We ran the RPA on formation and cohesion (on PBEsol's orbitals) on orthorhombic RhYB4 in Pbam, no. 55 and found that its RPA cohesive energy is 5.90 eV atom⁻¹ and its RPA formation energy is -0.66 eV atom⁻¹.